Simulation summary

Formula	Space group	Method	Result
CdZn2O3	Cc, No. 9	DFT (r2SCAN)	C46 -17.3 GPa
La2Se2S	Cmc2_1, No. 36	r2SCAN+rVV10	C44 22.8 GPa; C55 34.0 GPa; C66 28.3 GPa
Sc2Ir2Ga3	C2/m, No. 12	DFT (r2SCAN)	C46 0.6 GPa
Au5ZnSb	P4/mmm	DFT (r2SCAN)	C11 132 GPa; C12 106 GPa; C13 105 GPa; C33 131 GPa; C44 24.5 GPa; C66 33.3 GPa
ZnVMoO4	C2/c	r2SCAN+U	C46 -0.2 GPa
MnNbS4	P2/m, No. 10	r2SCAN+rVV10	C11 117 GPa; C12 14.9 GPa; C13 11.5 GPa; C22 118 GPa; C23 11.3 GPa; C33 41.3 GPa
BaLa2S4	Cmcm	r2SCAN+rVV10	C11 110 GPa; C12 42.6 GPa; C13 35.0 GPa; C22 88.6 GPa; C23 49.2 GPa; C33 78.5 GPa
Mg10AuBi4	I4/m, No. 87	r2SCAN+rVV10	C16 3.4 GPa
ZrPd3Si3	Cmcm, No. 63	DFT (r2SCAN)	C44 58.6 GPa; C55 85.2 GPa; C66 86.5 GPa
AgCrSnSe2S2	Imm2, No. 44	DFT (r2SCAN)	C44 36.9 GPa; C55 35.0 GPa; C66 16.9 GPa
ScPdAs	Pnma, No. 62	DFT (r2SCAN)	C44 57.2 GPa; C55 60.0 GPa; C66 72.0 GPa
CaTi2O4	Cmcm, No. 63	r2SCAN+U	C11 283 GPa; C12 132 GPa; C13 99.9 GPa; C22 274 GPa; C23 122 GPa; C33 323 GPa